When Li$_4$In$_3$RhO$_8$ (space group R-3m, rhombohedral) is calculated with r²SCAN, the DOS effective mass m$_d$* of the conduction band is 2.7 m_0, the N$_c$ at 300 K is 1.1e+20 per cm³, the ΔE to next CB is 0.71 eV, the effective hole mass is 11 m_0, the density-of-states mass m$_d$* for holes is 18 m_0 and the VB effective density of states at 300 K is 1.8e+21 per cm³. We ran r²SCAN on NaBaMoN$_3$ (space group C2/c, monoclinic) and found that its DOS effective mass m$_d$* of the conduction band is 4.3 m_0, its N$_c$ at 300 K is 2.3e+20 per cm³, its ΔE to next CB is 0.43 eV, its effective hole mass is 1.4 m_0, its density-of-states mass m$_d$* for holes is 2.0 m_0 and its VB effective density of states at 300 K is 6.9e+19 per cm³. When Ac$_2$Ti$_2$O$_5$S$_2$ (space group I4/mmm, tetragonal) is calculated with r²SCAN, the DOS effective mass m$_d$* of the conduction band is 2.1 m_0, the N$_c$ at 300 K is 7.5e+19 per cm³, the ΔE to next CB is 0.03 eV, the effective hole mass is 0.73 m_0, the density-of-states mass m$_d$* for holes is 2.9 m_0 and the VB effective density of states at 300 K is 1.2e+20 per cm³. When YUSi$_2$O$_8$ (space group I-4m2, tetragonal) is calculated with r2SCAN+U, the DOS effective mass m$_d$* of the conduction band is 18 m_0, the N$_c$ at 300 K is 2e+21 per cm³, the energy difference from the first conduction band to the next with the same spin is 0.16 eV, the effective hole mass is 33 m_0, the density-of-states mass m$_d$* for holes is 16 m_0 and the VB effective density of states at 300 K is 1.7e+21 per cm³. When Cs$_2$Cd$_2$SeS$_2$ (space group C2/m, monoclinic) is calculated with r2SCAN+rVV10, the DOS effective mass m$_d$* of the conduction band is 0.29 m_0, the N$_c$ at 300 K is 3.9e+18 per cm³, the ΔE to next CB is 1.45 eV, the effective hole mass is 1.4 m_0, the density-of-states mass m$_d$* for holes is 3.7 m_0 and the VB effective density of states at 300 K is 1.8e+20 per cm³. We ran r2SCAN+U on MgCoO$_3$ (space group Pnma, orthorhombic) and found that its DOS effective mass m$_d$* of the conduction band is 1.4 m_0, its N$_c$ at 300 K is 4.2e+19 per cm³, its energy difference from the first conduction band to the next with the same spin is 0.00 eV, its energy separation to the opposite-spin conduction band minimum is 0.50 eV, its effective hole mass is 2.6 m_0 and its density-of-states mass m$_d$* for holes is 3.1 m_0. When La2NiMnO6 (space group C2/m) is calculated with r2SCAN+U, the DOS effective mass m$_d$* of the conduction band is 0.84 m_0, the N$_c$ at 300 K is 1.9e+19 per cm³, the energy difference from the first conduction band to the next with the same spin is 1.31 eV, the energy separation to the opposite-spin conduction band minimum is 1.04 eV, the effective hole mass is 0.84 m_0 and the density-of-states mass m$_d$* for holes is 1.1 m_0. We ran r²SCAN on CaTcO$_4$ (space group I4$_1$/a, tetragonal) and found that its DOS effective mass m$_d$* of the conduction band is 5.1 m_0, its N$_c$ at 300 K is 2.9e+20 per cm³, its energy difference from the first conduction band to the next with the same spin is 0.40 eV, its effective hole mass is 8.6 m_0, its density-of-states mass m$_d$* for holes is 17 m_0 and its VB effective density of states at 300 K is 1.8e+21 per cm³. When CsGaSiO$_4$ (space group P6$_3$, hexagonal) is calculated with r²SCAN, the DOS effective mass m$_d$* of the conduction band is 0.44 m_0, the N$_c$ at 300 K is 7.3e+18 per cm³, the ΔE to next CB is 1.67 eV, the effective hole mass is 5.9 m_0, the density-of-states mass m$_d$* for holes is 11 m_0 and the VB effective density of states at 300 K is 8.5e+20 per cm³. We ran r2SCAN+rVV10 on Ba3MnU2S9 (space group P-3m1) and found that its DOS effective mass m$_d$* of the conduction band is 2.8 m_0, its N$_c$ at 300 K is 1.2e+20 per cm³, its energy difference from the first conduction band to the next with the same spin is 0.15 eV, its effective hole mass is 19 m_0, its density-of-states mass m$_d$* for holes is 16 m_0 and its VB effective density of states at 300 K is 1.6e+21 per cm³. We ran r2SCAN+rVV10 on CuClF$_{10}$ (space group P2$_1$/c, monoclinic) and found that its DOS effective mass m$_d$* of the conduction band is 2.8 m_0, its N$_c$ at 300 K is 1.2e+20 per cm³, its ΔE to next CB is 0.15 eV, its effective hole mass is 34 m_0, its density-of-states mass m$_d$* for holes is 17 m_0 and its VB effective density of states at 300 K is 1.7e+21 per cm³. We ran r2SCAN+rVV10 on KBeGaBr4 (space group P21/m) and found that its DOS effective mass m$_d$* of the conduction band is 1.9 m_0, its N$_c$ at 300 K is 6.7e+19 per cm³, its ΔE to next CB is 0.08 eV, its effective hole mass is 2.0 m_0, its density-of-states mass m$_d$* for holes is 2.8 m_0 and its VB effective density of states at 300 K is 1.2e+20 per cm³. We ran r2SCAN+rVV10 on KAmSiSe$_4$ (space group P2$_1$, monoclinic) and found that its DOS effective mass m$_d$* of the conduction band is 4.8 m_0, its N$_c$ at 300 K is 2.6e+20 per cm³, its energy difference from the first conduction band to the next with the same spin is 0.00 eV, its energy separation to the opposite-spin conduction band minimum is 2.46 eV, its effective hole mass is 2.5 m_0 and its density-of-states mass m$_d$* for holes is 4.4 m_0. We ran r2SCAN+U+rVV10 on TiVCl$_6$ (space group P-31m, trigonal) and found that its DOS effective mass m$_d$* of the conduction band is 7.0 m_0, its N$_c$ at 300 K is 4.7e+20 per cm³, its energy difference from the first conduction band to the next with the same spin is 0.29 eV, its effective hole mass is 33 m_0, its density-of-states mass m$_d$* for holes is 25 m_0 and its VB effective density of states at 300 K is 3.2e+21 per cm³. When SrCuBe$_2$F$_8$ (space group C2/m, monoclinic) is calculated with r²SCAN, the DOS effective mass m$_d$* of the conduction band is 14 m_0, the N$_c$ at 300 K is 1.3e+21 per cm³, the energy difference from the first conduction band to the next with the same spin is 3.92 eV, the energy separation to the opposite-spin conduction band minimum is 3.87 eV, the effective hole mass is 18 m_0 and the density-of-states mass m$_d$* for holes is 14 m_0. We ran r²SCAN on Cs$_2$CaSnF$_6$ (space group Fm-3m, cubic) and found that its DOS effective mass m$_d$* of the conduction band is 3.4 m_0, its N$_c$ at 300 K is 1.6e+20 per cm³, its ΔE to next CB is 0.15 eV, its effective hole mass is 2.2 m_0, its density-of-states mass m$_d$* for holes is 4.9 m_0 and its VB effective density of states at 300 K is 2.7e+20 per cm³. When CsLiPaSe3 (space group Cmcm) is calculated with r2SCAN+rVV10, the DOS effective mass m$_d$* of the conduction band is 12 m_0, the N$_c$ at 300 K is 1e+21 per cm³, the energy difference from the first conduction band to the next with the same spin is 0.00 eV, the density-of-states mass m$_d$* for holes is 27 m_0, the VB effective density of states at 300 K is 3.5e+21 per cm³ and the valence-band separation E$_{v1}$ − E$_{v2}$ within the VBM spin channel is 0.00 eV. We ran r2SCAN+rVV10 on C$_{18}$H$_{17}$NO$_4$ (space group P2$_1$, monoclinic) and found that its DOS effective mass m$_d$* of the conduction band is 11 m_0, its N$_c$ at 300 K is 9.5e+20 per cm³, its ΔE to next CB is 0.00 eV, its effective hole mass is 7.8 m_0, its density-of-states mass m$_d$* for holes is 6.9 m_0 and its VB effective density of states at 300 K is 4.6e+20 per cm³. We ran r2SCAN+rVV10 on C11H10N2O5 (space group P-1) and found that its DOS effective mass m$_d$* of the conduction band is 7.1 m_0, its N$_c$ at 300 K is 4.7e+20 per cm³, its ΔE to next CB is 0.11 eV, its effective hole mass is 44 m_0, its density-of-states mass m$_d$* for holes is 18 m_0 and its VB effective density of states at 300 K is 1.9e+21 per cm³. When Rb$_3$Ca$_2$Br$_3$Cl$_4$ (space group Immm, orthorhombic) is calculated with r2SCAN+rVV10, the DOS effective mass m$_d$* of the conduction band is 0.42 m_0, the N$_c$ at 300 K is 6.9e+18 per cm³, the ΔE to next CB is 0.39 eV, the effective hole mass is 4.3 m_0, the density-of-states mass m$_d$* for holes is 8.4 m_0 and the VB effective density of states at 300 K is 6.1e+20 per cm³. When (NH4)2CrCl5·H2O (space group Pnma) is calculated with r2SCAN+U+rVV10, the DOS effective mass m$_d$* of the conduction band is 3.4 m_0, the N$_c$ at 300 K is 1.5e+20 per cm³, the energy difference from the first conduction band to the next with the same spin is 0.00 eV, the effective hole mass is 4.5 m_0, the density-of-states mass m$_d$* for holes is 5.2 m_0 and the VB effective density of states at 300 K is 3e+20 per cm³. We ran r²SCAN on Ca$_2$Ge(PO$_4$)$_2$·2H$_2$O (space group P-1, triclinic) and found that its DOS effective mass m$_d$* of the conduction band is 2.4 m_0, its N$_c$ at 300 K is 9.4e+19 per cm³, its ΔE to next CB is 0.57 eV, its effective hole mass is 2.2 m_0, its density-of-states mass m$_d$* for holes is 4.5 m_0 and its VB effective density of states at 300 K is 2.4e+20 per cm³. When K$_3$Sc$_3$MoO$_8$ (space group C2/m, monoclinic) is calculated with r2SCAN+U, the DOS effective mass m$_d$* of the conduction band is 5.3 m_0, the N$_c$ at 300 K is 3e+20 per cm³, the energy difference from the first conduction band to the next with the same spin is 0.88 eV, the effective hole mass is 41 m_0, the density-of-states mass m$_d$* for holes is 14 m_0 and the VB effective density of states at 300 K is 1.3e+21 per cm³. We ran r²SCAN on teepleite (Na$_2$[B(OH)$_4$]Cl) and found that its DOS effective mass m$_d$* of the conduction band is 0.50 m_0, its N$_c$ at 300 K is 8.8e+18 per cm³, its ΔE to next CB is 1.25 eV, its effective hole mass is 5.0 m_0, its density-of-states mass m$_d$* for holes is 6.7 m_0 and its VB effective density of states at 300 K is 4.4e+20 per cm³.